SnF4 [I4/mmm]; PBE+D3(BJ); volume of the unit cell 138.1 Å³; number of atoms in the cell 10
In2AlAsSb2 [I-4m2, #119]; PBEsol; cell volume 367.6 Å³; number of atoms in the cell 12